Task: estimate the DFT (r2SCAN) result for W5Ge3 (I4/mcm).
Answer: one-dimensional r.m.s. amplitude of vibration of tungsten atoms at 298 K 0.063 Å and one-dimensional r.m.s. amplitude of vibration of germanium atoms at 298 K 0.067 Å

Q: What does DFT (r2SCAN) give for MgZrN2 (R-3m)?
A: The one-dimensional r.m.s. amplitude of vibration of magnesium atoms at 298 K is 0.075 Å, the one-dimensional r.m.s. amplitude of vibration of zirconium atoms at 298 K is 0.056 Å and the one-dimensional r.m.s. amplitude of vibration of nitrogen atoms at 298 K is 0.062 Å.

Q: What does DFT (r2SCAN) give for Pt2CdZn (P4/mmm)?
A: The one-dimensional r.m.s. amplitude of vibration of platinum atoms at 298 K is 0.076 Å, the one-dimensional r.m.s. amplitude of vibration of cadmium atoms at 298 K is 0.079 Å and the one-dimensional r.m.s. amplitude of vibration of zinc atoms at 298 K is 0.080 Å.

Task: estimate the DFT (r2SCAN) result for RbLuBeF6 (P2_1/m).
Answer: one-dimensional r.m.s. amplitude of vibration of rubidium atoms at 298 K 0.118 Å, one-dimensional r.m.s. amplitude of vibration of lutetium atoms at 298 K 0.073 Å, one-dimensional r.m.s. amplitude of vibration of beryllium atoms at 298 K 0.087 Å and one-dimensional r.m.s. amplitude of vibration of fluorine atoms at 298 K 0.112 Å

Q: What does DFT (r2SCAN) give for BaPr2ZnS5 (I4/mcm)?
A: The one-dimensional r.m.s. amplitude of vibration of barium atoms at 298 K is 0.112 Å, the one-dimensional r.m.s. amplitude of vibration of praseodymium atoms at 298 K is 0.085 Å, the one-dimensional r.m.s. amplitude of vibration of zinc atoms at 298 K is 0.095 Å and the one-dimensional r.m.s. amplitude of vibration of sulfur atoms at 298 K is 0.103 Å.

Q: What does DFT (r2SCAN) give for TiRuIrGa (F-43m)?
A: The one-dimensional r.m.s. amplitude of vibration of titanium atoms at 298 K is 0.057 Å, the one-dimensional r.m.s. amplitude of vibration of ruthenium atoms at 298 K is 0.053 Å, the one-dimensional r.m.s. amplitude of vibration of iridium atoms at 298 K is 0.052 Å and the one-dimensional r.m.s. amplitude of vibration of gallium atoms at 298 K is 0.062 Å.

Task: estimate the DFT (r2SCAN) result for Mn3B4 (Immm).
Answer: one-dimensional r.m.s. amplitude of vibration of manganese atoms at 298 K 0.052 Å and one-dimensional r.m.s. amplitude of vibration of boron atoms at 298 K 0.061 Å

Task: estimate the DFT (r2SCAN) result for SnGe2O4 (P4_2/mbc).
Answer: one-dimensional r.m.s. amplitude of vibration of tin atoms at 298 K 0.075 Å, one-dimensional r.m.s. amplitude of vibration of germanium atoms at 298 K 0.090 Å and one-dimensional r.m.s. amplitude of vibration of oxygen atoms at 298 K 0.095 Å

Task: estimate the DFT (r2SCAN) result for BaPdO3 (P63cm).
Answer: one-dimensional r.m.s. amplitude of vibration of barium atoms at 298 K 0.097 Å, one-dimensional r.m.s. amplitude of vibration of palladium atoms at 298 K 0.072 Å and one-dimensional r.m.s. amplitude of vibration of oxygen atoms at 298 K 0.092 Å

Task: estimate the DFT (r2SCAN) result for Hf2ZrN (Cmmm).
Answer: one-dimensional r.m.s. amplitude of vibration of hafnium atoms at 298 K 0.060 Å, one-dimensional r.m.s. amplitude of vibration of zirconium atoms at 298 K 0.067 Å and one-dimensional r.m.s. amplitude of vibration of nitrogen atoms at 298 K 0.069 Å

Task: estimate the r2SCAN+U result for Sr2Mn(OH)6 (P2_1/c).
Answer: one-dimensional r.m.s. amplitude of vibration of strontium atoms at 298 K 0.100 Å, one-dimensional r.m.s. amplitude of vibration of manganese atoms at 298 K 0.095 Å, one-dimensional r.m.s. amplitude of vibration of oxygen atoms at 298 K 0.115 Å and one-dimensional r.m.s. amplitude of vibration of hydrogen atoms at 298 K 0.169 Å

Q: What does r2SCAN+rVV10 give for Ba2Ca2Sb2O (I4/mmm)?
A: The one-dimensional r.m.s. amplitude of vibration of barium atoms at 298 K is 0.101 Å, the one-dimensional r.m.s. amplitude of vibration of calcium atoms at 298 K is 0.097 Å, the one-dimensional r.m.s. amplitude of vibration of antimony atoms at 298 K is 0.092 Å and the one-dimensional r.m.s. amplitude of vibration of oxygen atoms at 298 K is 0.104 Å.